First-principles data

Li5ThO5 (C2/m)
functional: r2SCAN
magnetic moment at the Th site: 0.09 Bohr magnetons

CaZnF5 (C2/c, no. 15)
functional: r2SCAN
magnetic moment at the Zn site: 0.31 Bohr magnetons